[r²SCAN+rVV10] tetragonal Cu2CdSiS4 in #121: formation energy per atom = -0.6 eV atom⁻¹
[PET-OMat-S (machine-learned potential)] trigonal InGaAlP3 in #156: formation energy per atom = -0.4 eV atom⁻¹
[DFT-PBE] hexagonal Mo2CAl in #187: formation energy per atom = -0.1 eV atom⁻¹
[DFT-r2SCAN] tetragonal LaRhN in #131: formation energy per atom = -1.0 eV atom⁻¹
[DFT-r2SCAN] orthorhombic Ca3InSb3 in #62: formation energy per atom = -1.0 eV atom⁻¹
[PET-OMat-S (machine-learned potential)] zinc blende cobalt mononitride: formation energy per atom = 0.0 eV atom⁻¹
[DFT-r2SCAN] tetragonal RbNi2P2 in #139: formation energy per atom = -0.6 eV atom⁻¹
[DFT-PBE] AlB3O6 in C2: formation energy per atom = -2.5 eV atom⁻¹
[DFT-r2SCAN] CsLiWO4 in Cm: formation energy per atom = -2.4 eV atom⁻¹
[DFT-r2SCAN] cubic TiIr2Zn in #225: formation energy per atom = -0.8 eV atom⁻¹
[r²SCAN+U] FeScO2(OH)2 in Cc: formation energy per atom = -2.2 eV atom⁻¹
[DFT-r2SCAN] tetragonal mercury(I) fluoride (HgF) in #139: formation energy per atom = -1.4 eV atom⁻¹; vs measured: formation enthalpy -246.2 kJ/mol (298 K)